When the titanium zirconium nitride Ti₄ZrN₄ (I4/m, tetragonal) is calculated with PBEsol+DMFT, the γ is 11.142 mJ/(mol K²).